formula; symmetry; theory; result
tetragonal yttrium gallium nitride (YGaN2); P4/mmm, no. 123; MACE-MPA-0 (machine-learned potential); "unit cell volume (4 atoms) 51.30 Å³; volume per atom 12.82 Å³"
cubic BaSnO3; Pm-3m; DFT-r2SCAN; unit cell volume (Z = 1) 70.50 Å³
CsCoVF6; P-1; r2SCAN+U; "unit cell volume 285.8 Å³; number of formula units Z 2"
cubic intermetallic W4Ta3Mo9; Pm-3m, no. 221; DFT-r2SCAN; unit cell volume (16 atoms) 257.7 Å³
orthorhombic Sc3AsSeS; Imm2, no. 44; BEEF-vdW; unit cell volume (Z = 2) 238.6 Å³
tetragonal tantalum vanadium oxide (TaVO4); I41md, no. 109; r2SCAN+rVV10; "unit cell volume 263.0 Å³; number of atoms in the cell 24"
tetragonal intermetallic MgLuAg2; P4/mmm, no. 123; DFT-HSE06; unit cell volume (4 atoms) 83.36 Å³
tetragonal potassium sodium tin selenide (K3NaSn3Se8); P4/nbm, no. 125; DFT (LDA); "unit cell volume 838.8 Å³; number of atoms in the cell 30"